Computed values

- Hf<sub>5</sub>Sn<sub>2</sub>C<sub>3</sub> in R-3m, rhombohedral: DFT-r2SCAN lightness in the CIE L*a*b* color space 75, CIELAB a* -1, CIELAB b* (+ yellow, − blue) 1, chroma C* 2